r²SCAN+rVV10 with HSE06 band edges gives La on the Tl site in orthorhombic TlLaGeSe4 (space group Pbca) (Δμ at the growth limit of lowest defect ΔH_f) (remark: further charges may be stable) an E_form at the VBM (q = +2) of -0.55 eV and an E_form at the VBM (q = 0) of 1.99 eV.